At the r²SCAN level, YRhZnGe2 (I-4m2) shows a ratio of absorption cross-section to particle volume for a small sphere suspended in water at wavelengths of 400 to 700 nm of 16 μm²/μm³ and a ratio of absorption cross-section to particle volume for a small sphere suspended in water at wavelengths of 700 to 1350 nm of 5.3 μm²/μm³.

At the r²SCAN level, SrIrSiN (P4/nmm) shows a ratio of absorption cross-section to particle volume for a small sphere suspended in water at wavelengths of 400 to 700 nm of 18 μm²/μm³ and a ratio of absorption cross-section to particle volume for a small sphere suspended in water at wavelengths of 700 to 1350 nm of 7.3 μm²/μm³.

According to r²SCAN, tetragonal LaCr2P2 (I4/mmm, No. 139) has a ratio of absorption cross-section to particle volume for a small sphere suspended in water at wavelengths of 400 to 700 nm of 16 μm²/μm³ and a ratio of absorption cross-section to particle volume for a small sphere suspended in water at wavelengths of 700 to 1350 nm of 6.3 μm²/μm³.

At the r²SCAN level, Sr3Pt2Ge4 (C2/m) shows a ratio of absorption cross-section to particle volume for a small sphere suspended in water at wavelengths of 400 to 700 nm of 18 μm²/μm³ and a ratio of absorption cross-section to particle volume for a small sphere suspended in water at wavelengths of 700 to 1350 nm of 6.2 μm²/μm³.

According to r²SCAN, tetragonal Y3ZrPt12 (P4/mmm, No. 123) has a ratio of absorption cross-section to particle volume for a small sphere suspended in water at wavelengths of 400 to 700 nm of 7.6 μm²/μm³ and a ratio of absorption cross-section to particle volume for a small sphere suspended in water at wavelengths of 700 to 1350 nm of 3.7 μm²/μm³.

According to r²SCAN, monoclinic Sr2PdGaN (P2_1/m, No. 11) has a ratio of absorption cross-section to particle volume for a small sphere suspended in water at wavelengths of 400 to 700 nm of 26 μm²/μm³ and a ratio of absorption cross-section to particle volume for a small sphere suspended in water at wavelengths of 700 to 1350 nm of 11 μm²/μm³.

According to r²SCAN, Ni9Sn2Sb (P4/mmm) has a ratio of absorption cross-section to particle volume for a small sphere suspended in water at wavelengths of 400 to 700 nm of 21 μm²/μm³ and a ratio of absorption cross-section to particle volume for a small sphere suspended in water at wavelengths of 700 to 1350 nm of 2.9 μm²/μm³.

At the r²SCAN level, tetragonal Ca2Au4ZnGe3 (P-4m2, No. 115) shows a ratio of absorption cross-section to particle volume for a small sphere suspended in water at wavelengths of 400 to 700 nm of 22 μm²/μm³ and a ratio of absorption cross-section to particle volume for a small sphere suspended in water at wavelengths of 700 to 1350 nm of 6.3 μm²/μm³.

At the r²SCAN level, orthorhombic CaMgPtIn (Cmc2_1, No. 36) shows a ratio of absorption cross-section to particle volume for a small sphere suspended in water at wavelengths of 400 to 700 nm of 22 μm²/μm³ and a ratio of absorption cross-section to particle volume for a small sphere suspended in water at wavelengths of 700 to 1350 nm of 5.4 μm²/μm³.

According to r²SCAN, rhombohedral Ca4Ga2Al (R-3m, No. 166) has a ratio of absorption cross-section to particle volume for a small sphere suspended in water at wavelengths of 400 to 700 nm of 24 μm²/μm³ and a ratio of absorption cross-section to particle volume for a small sphere suspended in water at wavelengths of 700 to 1350 nm of 5.7 μm²/μm³.

According to r²SCAN, tetragonal Ta4CoP (P4/mcc, No. 124) has a ratio of absorption cross-section to particle volume for a small sphere suspended in water at wavelengths of 400 to 700 nm of 9.4 μm²/μm³ and a ratio of absorption cross-section to particle volume for a small sphere suspended in water at wavelengths of 700 to 1350 nm of 3.7 μm²/μm³.

According to r²SCAN, Ca3Pd2Ag (P4/mmm) has a ratio of absorption cross-section to particle volume for a small sphere suspended in water at wavelengths of 400 to 700 nm of 42 μm²/μm³ and a ratio of absorption cross-section to particle volume for a small sphere suspended in water at wavelengths of 700 to 1350 nm of 3.3 μm²/μm³.

At the r²SCAN level, tetragonal YSc4 (I4/mmm, No. 139) shows a ratio of absorption cross-section to particle volume for a small sphere suspended in water at wavelengths of 400 to 700 nm of 23 μm²/μm³ and a ratio of absorption cross-section to particle volume for a small sphere suspended in water at wavelengths of 700 to 1350 nm of 6.8 μm²/μm³.

At the r2SCAN+rVV10 level, Y4InSe3 (Cmmm) shows a ratio of absorption cross-section to particle volume for a small sphere suspended in water at wavelengths of 400 to 700 nm of 25 μm²/μm³ and a ratio of absorption cross-section to particle volume for a small sphere suspended in water at wavelengths of 700 to 1350 nm of 10 μm²/μm³.

At the r²SCAN level, ScNb3In2C2 (P3m1) shows a ratio of absorption cross-section to particle volume for a small sphere suspended in water at wavelengths of 400 to 700 nm of 12 μm²/μm³ and a ratio of absorption cross-section to particle volume for a small sphere suspended in water at wavelengths of 700 to 1350 nm of 4.7 μm²/μm³.

At the r²SCAN level, Sr2Au3Ga4Sb (P-4m2) shows a ratio of absorption cross-section to particle volume for a small sphere suspended in water at wavelengths of 400 to 700 nm of 17 μm²/μm³ and a ratio of absorption cross-section to particle volume for a small sphere suspended in water at wavelengths of 700 to 1350 nm of 5.0 μm²/μm³.

At the r²SCAN level, trigonal LaMgPt2P2 (P-3m1, No. 164) shows a ratio of absorption cross-section to particle volume for a small sphere suspended in water at wavelengths of 400 to 700 nm of 17 μm²/μm³ and a ratio of absorption cross-section to particle volume for a small sphere suspended in water at wavelengths of 700 to 1350 nm of 8.9 μm²/μm³.

According to r²SCAN, hexagonal Zr6RhTe2 (P-62m, No. 189) has a ratio of absorption cross-section to particle volume for a small sphere suspended in water at wavelengths of 400 to 700 nm of 15 μm²/μm³ and a ratio of absorption cross-section to particle volume for a small sphere suspended in water at wavelengths of 700 to 1350 nm of 4.2 μm²/μm³.

At the r²SCAN level, ScAu (Pm-3m) shows a ratio of absorption cross-section to particle volume for a small sphere suspended in water at wavelengths of 400 to 700 nm of 26 μm²/μm³ and a ratio of absorption cross-section to particle volume for a small sphere suspended in water at wavelengths of 700 to 1350 nm of 9.4 μm²/μm³.

At the r²SCAN level, tetragonal La3Zn2Ga (P4/mmm, No. 123) shows a ratio of absorption cross-section to particle volume for a small sphere suspended in water at wavelengths of 400 to 700 nm of 18 μm²/μm³ and a ratio of absorption cross-section to particle volume for a small sphere suspended in water at wavelengths of 700 to 1350 nm of 4.3 μm²/μm³.

At the r²SCAN level, Ag8Zn2Sn (C2/m) shows a ratio of absorption cross-section to particle volume for a small sphere suspended in water at wavelengths of 400 to 700 nm of 15 μm²/μm³ and a ratio of absorption cross-section to particle volume for a small sphere suspended in water at wavelengths of 700 to 1350 nm of 3.9 μm²/μm³.

At the r²SCAN level, monoclinic La2Cu7In3 (P2/m, No. 10) shows a ratio of absorption cross-section to particle volume for a small sphere suspended in water at wavelengths of 400 to 700 nm of 23 μm²/μm³ and a ratio of absorption cross-section to particle volume for a small sphere suspended in water at wavelengths of 700 to 1350 nm of 5.3 μm²/μm³.

At the r²SCAN level, hexagonal YZr3 (P6_3/mmc, No. 194) shows a ratio of absorption cross-section to particle volume for a small sphere suspended in water at wavelengths of 400 to 700 nm of 13 μm²/μm³ and a ratio of absorption cross-section to particle volume for a small sphere suspended in water at wavelengths of 700 to 1350 nm of 4.3 μm²/μm³.

At the r²SCAN level, tetragonal CaIn2Ge (P4/mmm, No. 123) shows a ratio of absorption cross-section to particle volume for a small sphere suspended in water at wavelengths of 400 to 700 nm of 11 μm²/μm³ and a ratio of absorption cross-section to particle volume for a small sphere suspended in water at wavelengths of 700 to 1350 nm of 2.7 μm²/μm³.